Calculated properties

| crystal | space group | system | method | remark | result |
|---|---|---|---|---|---|
| Tl2HSBr | P21/m | uniaxial strain ε = +1% along [100] | GGA-PBEsol | - | energy relative to the unstrained cell 0.102 meV/atom; uniaxial stress, positive in tension 0.145 GPa |
| F-43m SiC(110) on Fd-3m La2Zr2O7(110) | - | - | r²SCAN+rVV10 | - | work of separation 1.37 J/m²; shortest distance across 1.67 Å; interface dipole 1.50 eV |
| LaPdAuIn | R3m | - | r²SCAN | - | permittivity at 633 nm (ε1) -4.8; permittivity at 633 nm (ε2) 8.2 |
| copper(I) orthovanadate | I-42m | - | r²SCAN + SOC | The undoped crystal's own electrons and holes change the coefficient by 10 μV/K or more up to 10²⁰ per cm³ at 600 K and up to 10²⁰ at 900 K, and the second set's often at heavier doping and lower temperature too. Those values, of which some even have their sign reversed, hang on the gap, and on giving electrons and holes the same relaxation time. r2SCAN usually makes a gap too narrow. HSE06 gives these bands a gap of 1.79 eV | undoped conductivity over relaxation time (300 K) 0.0011 ×10¹⁸ per Ω m s; undoped conductivity over relaxation time (600 K) 0.19 ×10¹⁸ per Ω m s; undoped conductivity over relaxation time (900 K) 1.3 ×10¹⁸ per Ω m s |
| Nb3PdAg | I4mm | - | r²SCAN | - | unscreened plasma energy of free electrons 4.26 eV; least unscreened plasma energy over polarisations 3.41 eV; lowest plasmon 11.60 eV; sunlight absorbed by an opaque piece 38 %; daylight through a 10 nm film 15 %; width of hyperbolic range 0.00 eV |
| delafossite copper aluminum dioxide | R-3m | - | r²SCAN | - | Frohlich binding (hole) 172 meV; Frohlich binding (electron) 77 meV |
| BaHfSe3 | C2/c | - | r²SCAN+rVV10 | elastically unstable | elastic constant (C46) -2.9 GPa |
| Sc3CuN | Pm-3m | - | r²SCAN | - | volume 17 Å³ per atom |
| SnMo3S5Te3 | P3m1 | - | r²SCAN+D3(BJ) | - | density 5.929 g/cm³; mean distance to the nearest neighbour 2.560 Å; lattice constant a 3.321 Å; lattice constant c 27.84 Å; mean distance from the Sn site to its 3 nearest neighbours 2.514 Å |
| Heusler Pd2ZrAl | Fm-3m | - | MS2 | - | volume 16 Å³ per atom |
| ScAgAuAl | F-43m | - | r²SCAN | - | states at Fermi level with spin-orbit coupling 0.39 per eV per atom |
| Y5Sc3 | P4mm | neutral scandium on the yttrium site (site 2 of 4), supercell of 32 atoms | r²SCAN | - | mean outward shift of the defect site's first shell of neighbours -0.042 Å; largest shift of a host atom 0.063 Å |
| Cu2ZnBr4 | P-42m | - | PET-OMat-S (machine-learned potential) | - | volume 26 Å³ per atom |
| GeSbTe3 | - | sheet | r²SCAN+SOC | - | density of states within about 0.4 eV of the Fermi level 0.471 states/eV per atom |
| La2CrO6 | C2/c | - | r²SCAN | - | strongest infrared line 271 cm-1; strongest infrared line's intensity 1135 km/mol; total infrared intensity 7418 km/mol; highest polar longitudinal frequency 991 cm-1 |
| Ba4AsPBr2 | P2/m | - | r²SCAN+rVV10 | - | field gradient Vzz (As) 3.24 ×10²¹ V/m²; field gradient's asymmetry (As) 0.10; quadrupole coupling size (As) 24.4 MHz; highest NQR line (As) 12.2 MHz; field gradient Vzz (P) 1.30 ×10²¹ V/m²; field gradient's asymmetry (P) 0.11 |
| Y15WAu16 | Fm-3m | - | r²SCAN | - | volume 23 Å³ per atom |
| Li2GdDyF8 | I-4 | - | r²SCAN | - | distance to the next conduction band of its spin 0.00 eV; distance to the conduction bottom of the other spin 1.78 eV; hole mass 23 m_e; hole density of states mass 16 m_e; effective density of valence states at 300 K 1.6e+21 per cm³; distance to the next valence band of its spin 0.04 eV |
| C14H12Cl2N2O2Os | C2/c | - | r²SCAN+rVV10 | - | field gradient Vzz (N) -4.34 ×10²¹ V/m²; quadrupole coupling size (N) 2.15 MHz; highest NQR line (N) 1.74 MHz |
| Nb4SnC2N | P-6m2 | - | r²SCAN | - | interband ε2 (3 eV) 15; interband ε2 (5 eV) 11 |
| NaSm3GeS7 | P63 | - | r²SCAN | - | vibrational free energy (50 K) 37 meV/atom; vibrational free energy (100 K) 34 meV/atom; vibrational free energy (200 K) 18 meV/atom; vibrational free energy (298 K) -9 meV/atom; vibrational free energy (600 K) -131 meV/atom; vibrational free energy (1000 K) -353 meV/atom |
| Fe3Al2Si3O12 | Cc | - | r²SCAN+U and HSE06 | - | static dielectric constant 13 |
| Hg2BeSSe2 | P3m1 | - | r²SCAN+SOC | - | formation energy -0.4 eV per atom |
| CaHf7O15 | P-1 | - | r²SCAN | - | formation energy -3.7 eV per atom |
| film of V(110) on wurtzite-type BeO(10−10) | - | - | r²SCAN+rVV10 | this method failed a lab check: a work of adhesion's change between two substrates | work of separation 1.19 J/m²; work of adhesion (at most twice the metal's surface energy) 1.19 J/m²; contact angle 126 degrees |
| BaAgAuZn | R3m | - | r²SCAN | - | permittivity at 633 nm (ε1) -10; permittivity at 633 nm (ε2) 9.7 |
| tetragonal CuAl2(110)/orthorhombic RuP2(101) interface | - | - | r²SCAN+rVV10 with HSE06 band edges | this method failed a lab check: a barrier's change between two metals on one substrate | electron barrier 0.37 eV; hole barrier 0.67 eV |
| YScO2S | P4mm | positive charge carriers (holes) | r²SCAN + SOC | - | Seebeck coefficient at 300 K (doping 1e+18 per cm³) 648 μV/K; Seebeck coefficient at 300 K (doping 1e+19 per cm³) 452 μV/K; Seebeck coefficient at 300 K (doping 1e+20 per cm³) 272 μV/K; Seebeck coefficient at 300 K (doping 1e+21 per cm³) 128 μV/K |
| NbNi4 | Imma | - | r²SCAN | - | calculated band gap 0.0 eV |
| Ba2CaP2 | P21/c | - | r²SCAN+rVV10 | - | mean electron effective mass 1.20 electron masses |
| Cd2SnSiAs4 | I-42m | positive charge carriers (holes) | r²SCAN + SOC | The undoped crystal's own electrons and holes change the coefficient by 10 μV/K or more up to 10¹⁹ per cm³ at 300 K, up to 10²⁰ at 600 K and up to 10²⁰ at 900 K, and the second set's often at heavier doping and lower temperature too. Those values, of which some even have their sign reversed, hang on the gap, and on giving electrons and holes the same relaxation time. r2SCAN usually makes a gap too narrow | Seebeck coefficient at 600 K (doping 1e+18 per cm³) -41 μV/K; Seebeck coefficient at 600 K (doping 1e+19 per cm³) -9 μV/K; Seebeck coefficient at 600 K (doping 1e+20 per cm³) 171 μV/K; Seebeck coefficient at 600 K (doping 1e+21 per cm³) 99 μV/K |
| La3Ir2Pt2Si4 | Immm | - | r²SCAN | - | bulk modulus 140 GPa |